Computed values

Formula & Symmetry & Theory & Remark & Result \\
\hline
LaPdCu4 & F-43m & r2SCAN & metallic, and in good metals electrons carry most of the heat & electronic thermal conductivity by Wiedemann Franz at 300 K 23 W/(m K); bulk over shear modulus 2.94; longitudinal sound speed 4.32 km/s; transverse sound speed 2.09 km/s; mean sound speed 2.35 km/s; Debye temperature 281 K; minimum lattice thermal conductivity 0.76 W/(m K) \\
V4ZnGeC2 & P-6m2, no. 187 & r2SCAN & - & electrons per atom (filled shells, V 3d) 3.9; band centre from the Fermi level (filled shells, V 3d) -2.63 eV; electrons per atom (filled shells, Zn 3d) 9.9; band centre from the Fermi level (filled shells, Zn 3d) -6.98 eV; electrons per atom (filled shells, Ge 4s) 1.4; band centre from the Fermi level (filled shells, Ge 4s) -9.28 eV \\
W2Rh3Ir3 & Pm, no. 6 & r2SCAN & - & calculated band gap with spin-orbit coupling 0.00 eV \\
cubic Th3P4(110)/cubic BP(110) junction & - & r2SCAN+rVV10 & - & work of separation 1.81 J/m²; shortest distance across 1.94 Å; interface dipole -0.962 eV \\